With SevenNet-l3i5 (machine-learned potential), we obtain for Mg₃ScGaO₆ (R3m) a volume of the conventional unit cell (hexagonal axes, 33 atoms) of 391.3 Å³ and a volume per atom of 11.86 Å³.
Calculations on Hf₂SnS₂Se₄ (P3m1) with rVV10 yield a conventional cell volume (9 atoms) of 226.4 Å³.
Calculations on Sr₂CAs₂BrI (Cm) with r²SCAN yield a volume of the conventional unit cell of 461.1 Å³ and a number of atoms in the cell of 14.
Calculations on HfTaNi4Si4 (Cmmm) with WC yield a volume of the conventional unit cell of 260.1 Å³ and a number of atoms in the cell of 20.
Calculations on C₂₄H₃₀Cl₂N₂O₆ (P1̄) with r2SCAN+rVV10 yield a unit cell volume (Z = 1) of 592.6 Å³ and a volume per atom of 9.260 Å³.
With PET-OMat-S (machine-learned potential), we obtain for TiCrO₄ (Cmmm) a unit cell volume of 124.4 Å³, a number of formula units Z of 2 and a volume per atom of 10.36 Å³.
With GGA-PBEsol, we obtain for Au₄PdIn₂Sn (Pmm2) a conventional cell volume of 156.1 Å³, a number of atoms in the cell of 8 and a volume per atom of 19.51 Å³.
With rVV10, we obtain for RhMn2NiSe8 (C2/m) (remark: not the ground state) a unit cell volume of 490.8 Å³ and a number of formula units Z of 2.
Calculations on Ta₃CoB₂ (Amm2) with r²SCAN yield a volume of the conventional unit cell of 149.3 Å³ and a number of atoms in the cell of 12.
With PET-OMat-S (machine-learned potential), we obtain for Si3Ge2Sn (P3m1) a volume of the unit cell of 142.6 Å³ and a number of formula units Z of 1.
Calculations on TaVO5 (Pmc21) with PET-OMat-S (machine-learned potential) yield a volume of the unit cell (Z = 2) of 229.5 Å³.
With MACE-MPA-0 (machine-learned potential), we obtain for CaCdZn₂Te₄ (R3m) a conventional cell volume (hexagonal axes, Z = 3) of 840.7 Å³ and a volume per atom of 35.03 Å³.